| formula | space group | system | lab value | theory | remark | result |
|---|---|---|---|---|---|---|
| Mo$_2$Se$_4$Te$_2$W | P3m1 | - | - | r2SCAN+rVV10 | - | mean electron effective mass 0.75 electron masses |
| corundum-type Co$_4$Nb$_2$O$_9$ | - | - | - | r2SCAN+U | - | rms displacement along one axis at 0 K (Co) 0.042 Å; rms displacement along one axis at 0 K (Nb) 0.034 Å; rms displacement along one axis at 0 K (O) 0.056 Å |
| Fe$_2$Pt | C2/m | - | - | r2SCAN + SOC | - | magnetic anisotropy constant 4.93 MJ/m³; magnetic anisotropy energy 0.62 meV per magnetic atom; magnetic anisotropy field 6.7 T; magnetic hardness parameter 1.34; bound on the energy product 682 kJ/m³; spin magnetisation 1.85 T |
| LaPt2 on diamond(001) | - | - | - | r2SCAN with HSE06 band edges | this method failed its lab check | electron barrier 3.98 eV; hole barrier 1.31 eV |
| CoPdV$_2$ | P4/mmm | - | - | DFT (r2SCAN) | - | states at the Fermi level per eV per atom of its element (V 3d) 1.15; states at the Fermi level per eV per atom of its element (Co 3d) 0.45; states at the Fermi level per eV per atom of its element (Pd 4d) 0.23 |
| Br$_3$CdNa | R$\bar{3}$ | - | - | r2SCAN+rVV10 | - | energy above hull 24 meV/atom; cohesive energy 2.71 eV/atom; density 4.38 g/cm³ |
| FeIr$_3$ | Pm$\bar{3}$m | u: 6.8, j: 0.88, double counting: fixed, bands: r2scan, kelvin: 600 | - | r2SCAN+DMFT at 600 K with U = 6.8 eV, J = 0.88 eV and a fixed double counting | - | magnetic ions' share of the states at the poorer edge of the gap by DMFT, taken as 0 if there is no gap or a wide band sets it 0.00 % |
| BaMoO$_6$Pa | P$\bar{3}$1c | - | - | DFT (r2SCAN) | - | theoretical least direct gap 0.39 eV; theoretical band gap with spin-orbit coupling 0.36 eV |
| Au$_4$BaSn$_4$ | C2/m | - | - | DFT (r2SCAN) | - | electrons per atom (filled shells, Sn 5p) 2.8; band centre from the Fermi level (filled shells, Sn 5p) -3.25 eV |
| Zr4O5N2 | I4cm | holes | - | r2SCAN + SOC | - | Seebeck coefficient at 300 K (doping 1e+18 per cm³) 668 μV/K; Seebeck coefficient at 300 K (doping 1e+19 per cm³) 470 μV/K; Seebeck coefficient at 300 K (doping 1e+20 per cm³) 275 μV/K; Seebeck coefficient at 300 K (doping 1e+21 per cm³) 100 μV/K |
| As$_2$BaO$_6$ | C2/c | - | - | DFT (r2SCAN) | - | shear modulus 36 GPa; Young's modulus 93 GPa |
| CrF$_6$Nb | P4/mmm | - | - | DFT (r2SCAN) | - | density of states within about 0.2 eV of the Fermi level 0.361 states/eV per atom; spin polarisation near the Fermi level 19.90 %; largest spin moment on one atom 3.642 μB |
| bixbyite In2O3 | Ia-3 | Ge on In's site next to N on O's site | - | hybrid DFT (HSE06) | the host may rearrange around Ge_In–N_O(+5); Ge_In–N_O(+5) may not be converged; N_O(+5) may not be converged | binding energy (positive if they attract) (Fermi level at the host's own trapped hole's level) -1.00 eV |
| Ba$_4$F$_{10}$Sr | I4/m | mobile electrons | - | r2SCAN + SOC | - | Seebeck coefficient at 900 K (doping 1e+18 per cm³) -565 μV/K; Seebeck coefficient at 900 K (doping 1e+19 per cm³) -368 μV/K; Seebeck coefficient at 900 K (doping 1e+20 per cm³) -187 μV/K; Seebeck coefficient at 900 K (doping 1e+21 per cm³) -84 μV/K |
| CCl$_2$N$_2$SrYb | Cm | - | - | DFT (r2SCAN) | - | electron density of states mass 0.51 m_e; effective density of conduction states at 300 K 9.2e+18 per cm³; distance to the next conduction band 0.50 eV; hole density of states mass 46 m_e; effective density of valence states at 300 K 7.8e+21 per cm³; distance to the next valence band 0.00 eV |
| Cu$_2$S$_4$SiZn | Pmn2$_1$ | nitrogen substituting for sulfur, site 2a at 0 0.68 0.34 | - | r2SCAN with HSE06 band edges | further charges may be stable | emission width at 300 K (electron capture at charge 0) 0.27 eV |
| C$_{14}$H$_9$ClF$_2$O$_2$S | P$\bar{1}$ | - | - | r2SCAN+rVV10 | - | hole mass (at 3° from a) 16 m_e |
| tetragonal ErCu₂PuO₂S₂ | #99 | - | - | DFT (r2SCAN) | - | formation energy -2.15 eV per atom |
| tetragonal MoO$_4$Sr | - | temperature: 300 | thermal conductivity = 4.2 W/(m K) (tetragonal, single crystal, along c, 300 K) | hybrid DFT (HSE06) | - | lattice thermal conductivity along c at 300 K by the Boltzmann equation in HSE06 2.75 W/(m K) |
| RuGa3 | P42/mnm | - | - | HSE06 + SOC | - | undoped Seebeck coefficient (600 K) 358 μV/K; undoped Seebeck coefficient (900 K) 298 μV/K |
| Si$_{0.35}$Hf$_{0.34}$La$_{0.31}$O$_{1.14}$N$_{0.47}$ glass | - | - | - | r2SCAN+rVV10 | a learned potential made the glass; this method failed its lab check; its conductivities tend to be low | Allen-Feldman thermal conductivity (100 K) 0.349 W/(m K); Allen-Feldman thermal conductivity (150 K) 0.461 W/(m K); Allen-Feldman thermal conductivity (200 K) 0.545 W/(m K); Allen-Feldman thermal conductivity (250 K) 0.606 W/(m K); Allen-Feldman thermal conductivity (400 K) 0.710 W/(m K); Allen-Feldman thermal conductivity (500 K) 0.744 W/(m K) |
| NiSbTe | P2$_1$/c | - | - | DFT (r2SCAN) | - | plasma frequency 3.90 eV; rms Fermi velocity 4.80 ×10⁵ m/s; resistivity times mean free path 16.5 ×10⁻¹⁶ Ω m²; lowest plasma frequency 3.43 eV; highest plasma frequency 4.24 eV; resistivity times mean free path along best axis 14.2 ×10⁻¹⁶ Ω m² |
| Fe$_8$W$_3$Zr | P3m1 | - | - | DFT (r2SCAN) | - | site moments (Zr) -0.28 μB |
| Cu$_3$Zr$_4$ | I4/mmm | (103)-oriented surface | - | DFT (r2SCAN) | - | surface energy 1.92 J/m² |